At the PBEsol level, HfBaSb₂ (#139) shows a unit cell volume (16 atoms) of 491.3 Å³.

According to LDA, CuInYMg (#216) has a unit cell volume (Z = 4) of 314.0 Å³.

According to HSE06, Ba2GeO4 (Fddd) has a unit cell volume (56 atoms) of 1036 Å³.

According to PET-OMat-S (machine-learned potential), Li₂GeMoO₆ (#148) has a unit cell volume (hexagonal axes, 30 atoms) of 293.0 Å³.

At the PBE level, cubic perovskite potassium nickel trifluoride (remark: doubtful) shows a unit cell volume of 65.44 Å³ and a number of formula units Z of 1.

According to HISS, NaO₃ (sodium ozonide) (#4) (remark: doubtful: it relaxed to a cell whose proportions differ from the given one's by over 8%) has a unit cell volume of 106.3 Å³ and a number of atoms in the cell of 8.

At the r2SCAN level, Cu₂RhY₃ (#164) shows a unit cell volume of 122.9 Å³, a number of formula units Z of 1 and a volume per atom of 20.48 Å³.

According to SevenNet-l3i5 (machine-learned potential), ZnLaGe (#194) has a unit cell volume (6 atoms) of 140.6 Å³ and a volume per atom of 23.44 Å³.